Computed values

r2SCAN+rVV10 gives HfHO (#129) a bulk modulus B0 of 190 GPa.
r²SCAN gives Y3Al2Ge4 (#12) a reflectivity (450 nm) of 49 %, a reflectivity (550 nm) of 50 %, a reflectivity (633 nm) of 49 % and a reflectivity (650 nm) of 48 %.
r2SCAN+rVV10+SOC gives NiRe2O8 (nickel(II) perrhenate) (#164) (+3% biaxial strain in the (0001) plane) a maximum atom-resolved spin moment of 1.714 μB and a maximum absolute m_orb over all atomic sites of 0.113 μB.
r2SCAN+rVV10 with HSE06 band edges predicts that a MoxW1−xSe2 (x = 0.5)/PbI2 van der Waals heterostructure (remark: this method failed a lab check: barrier for holes) has a valence band step from Mo0.5W0.5Se2 to PbI2 of -1.36 eV.
optB88-vdW predicts that Ba2Ag4SnGe3 (#38) has a computed band gap of 0.00 eV.
r²SCAN predicts that Ti8Au2C3N3 (P-3m1) has a ρλ along the worst axis of 80.2 ×10⁻¹⁶ Ω m².
r2SCAN with hybrid band edges gives amorphous Y0.8Si0.2O1.6 on 4H-SiC (remark: a learned potential made the glass) a valence band step from Y0.8Si0.2O1.6 to 4H-SiC of 2.619 eV.
r2SCAN+U gives LiCaPuF8 (C2) a mean Bader atomic volume of lithium of 3.2 Å^3, a mean Bader atomic volume of calcium of 11.4 Å^3, a mean Bader atomic volume of plutonium of 13.4 Å^3 and a mean Bader atomic volume of fluorine of 14.4 Å^3.